Computed values

r2SCAN+rVV10 predicts that ZrTe3 [P21/m, No. 11] has a Cv(50 K) of 46.4 J/(mol K), a Cv(100 K) of 78.0 J/(mol K), a Cv(200 K) of 93.2 J/(mol K), a Cv(298 K) of 96.8 J/(mol K), a Cv(600 K) of 99.2 J/(mol K) and a Cv(1000 K) of 99.6 J/(mol K).

r²SCAN gives Sr3ScRhO6 [R-3c, No. 167] a Cv(50 K) of 33 J/(mol K), a Cv(100 K) of 99 J/(mol K), a Cv(200 K) of 184 J/(mol K), a Cv(298 K) of 223 J/(mol K), a Cv(600 K) of 260 J/(mol K) and a Cv(1000 K) of 268 J/(mol K).